Computed values

Crystal, Symmetry, Case, Theory, Remark, Result
SnGeSTe, Pm, +1% biaxial strain in the (100) plane, rev-vdW-DF2, doubtful: so small a gap may close between the k-points, calculated energy gap 0.02 eV
La3Mn4CmO12, Pm, -, r²SCAN+U, -, magnitude of ms(Mn) with SOC 3.42 Bohr magnetons; magnitude of the Cm spin magnetic moment with spin-orbit coupling 6.23 Bohr magnetons; total ms (with SOC) 9.16 μB per formula unit